First-principles data

Compound & Symmetry & Functional & Remark & Result \\
\hline
LaMnTeO6 & C2/c & r2SCAN+U & - & net moment per formula unit 4.00 μB \\
MgCuAl4O8 & F-43m & GGA-PBEsol & another spin order may be lower & net moment per formula unit 1.00 μB \\
KGd(SO4)2·H2O & P2_1/c & r²SCAN & - & net moment 7.00 μB per formula unit \\
TaFe2B4 & Immm & r²SCAN & other calculations of this phase find no net moment & net moment 2.48 μB/formula unit \\
CrPb2SbO6 & C2/m & HSE & another spin order may be lower & net moment 3.0 μB/formula unit \\
L12 PtNi3 & Pm-3m & optB86b-vdW & - & magnetic moment per formula unit 2.35 μB \\
Ba2NpPuO6 & C2/m & r2SCAN+U & - & total spin moment 0.00 μB/formula unit \\
FeTaSb7(BF4)7F36 & Pm & r2SCAN+rVV10 & the magnetic order is undecided & magnetic moment per formula unit 5.00 μB \\
Mn2Mg2S3Se & Cm & TASK & - & total spin moment 0.00 μB per formula unit \\
Ni4Pd4Fe & I4/mmm & r²SCAN & another spin order may be lower & total magnetic moment per formula unit 7.51 μB \\
Ta2TiYO8 & I-4 & mBJ & another spin order may be lower & magnetic moment 1.00 μB per formula unit \\
Bi2In & P-3m1 & DFT-LDA & - & net moment per formula unit 0.00 μB \\
GaSmSrBaS5 & Ima2 & r²SCAN & 4f moments left out & net magnetic moment 0.00 μB/formula unit \\
TaSc6Te7I7 & R32 & optB86b-vdW & the magnetic order is undecided & magnetic moment 2.00 μB per formula unit \\
SOCl2 & P21/c & HSE06+D3 & - & total magnetic moment 0.00 μB per formula unit \\
VSrLiF6 & P-31c & r2SCAN+U & the magnetic order is undecided & magnetic moment per formula unit 2.00 μB \\
IrMg24N15 & R-3 & HSEsol & - & magnetic moment 0.00 μB/formula unit \\
AuAg3Cs4I8 & P1 & r2SCAN+rVV10 & - & magnetic moment 0.00 μB/formula unit \\
CoTi & Pm-3m & HSE & - & magnetic moment 0.91 μB/formula unit \\
FeB & Pnma & GGA-PBEsol & - & net moment 1.13 μB per formula unit \\
CaBiBr2 & R-3m & r2SCAN+rVV10 & - & magnetic moment 0.00 μB/formula unit \\
Y4GeS3 & I4/mmm & r²SCAN & - & total magnetic moment 0.00 μB/formula unit \\
orthorhombic GeS & - & rev-vdW-DF2 & - & total magnetic moment 0.00 μB/formula unit \\
VCo2 & P-3m1 & GGA-PBE & another spin order may be lower & magnetic moment per formula unit 1.41 μB \\